Calculations on Eu2FeH6 (No. 225) with r²SCAN yield a cell volume of 383.4 Å³ and a number of formula units Z of 4.
Calculations on A15 V3Ge with optB86b-vdW yield a cell volume (8 atoms) of 105.6 Å³.
Calculations on Sn4Ge4SeSTe6 (No. 2) with PBEsol yield a cell volume (16 atoms) of 428.8 Å³.
Calculations on TiSnO4 (Pc) with r²SCAN yield a cell volume of 135.7 Å³, a number of atoms in the cell of 12 and a volume per atom of 11.31 Å³.
Calculations on TaMo3 (Fm-3m) with HSE06 yield a cell volume (16 atoms) of 254.7 Å³.
Calculations on Ba2AsTaO6 (No. 225) with MACE-MPA-0 (machine-learned potential) yield a cell volume of 588.2 Å³ and a number of atoms in the cell of 40.
Calculations on powellite (CaMoO4) with r²SCAN yield a cell volume of 310.8 Å³ and a number of formula units Z of 4.
Calculations on Y2Ti2O5S2 (No. 139) with LDA yield a cell volume of 312.2 Å³, a number of atoms in the cell of 22 and a volume per atom of 14.19 Å³.
Calculations on Zr3NiCu2Al3 (P-62m) with HSE12s+SOC yield a cell volume (Z = 1) of 147.0 Å³ and a volume per atom of 16.34 Å³.
Calculations on La2Pt3Pd4 (No. 69) with r²SCAN yield a cell volume of 680.8 Å³ and a number of atoms in the cell of 36.
With PBEsol, we obtain for Ba3SrSi8 (No. 164) a cell volume of 289.9 Å³ and a number of formula units Z of 1.
Calculations on rock-salt HgS (Fm-3m) with r²SCAN yield a cell volume of 169.3 Å³, a number of atoms in the cell of 8 and a volume per atom of 21.16 Å³.
Calculations on MgSb2S4 (Pnma) with r²SCAN+rVV10 yield a cell volume (Z = 4) of 635.3 Å³.
Calculations on WTe2 (Pnma) with rVV10 yield a cell volume of 324.7 Å³, a number of atoms in the cell of 12 and a volume per atom of 27.06 Å³.
Calculations on KAuTe (No. 194) with rev-vdW-DF2 yield a cell volume (6 atoms) of 185.8 Å³.
With MACE-MPA-0 (machine-learned potential), we obtain for SrZnRuO4 (No. 107) a cell volume of 185.0 Å³ and a number of formula units Z of 2.
Calculations on MgLa2MnO6 (No. 148) with rVV10 yield a cell volume (hexagonal axes) of 360.1 Å³, a number of formula units Z of 3 and a volume per atom of 12.00 Å³.
Calculations on V5Mo (Cmmm) with PET-OMat-S (machine-learned potential) yield a cell volume of 165.7 Å³ and a number of atoms in the cell of 12.
With PBE, we obtain for Ga2NAs (No. 115) a cell volume of 68.52 Å³ and a number of formula units Z of 1.
With PBEsol, we obtain for SrCaSn (Pnma) a cell volume of 405.6 Å³ and a number of formula units Z of 4.
With LDA, we obtain for SrCaPt3Zn (No. 160) a cell volume (hexagonal axes, Z = 3) of 327.2 Å³.
Calculations on PbVBr4 (No. 12) with r²SCAN+U+rVV10 yield a cell volume (Z = 2) of 361.0 Å³ and a volume per atom of 30.08 Å³.
Calculations on OsSn2 (No. 69) with SevenNet-0 (machine-learned potential) yield a cell volume of 490.5 Å³, a number of formula units Z of 8 and a volume per atom of 20.44 Å³.
Calculations on Ba2Sr2Fe4O9 (P4/mmm) with r²SCAN yield a cell volume (Z = 1) of 238.7 Å³.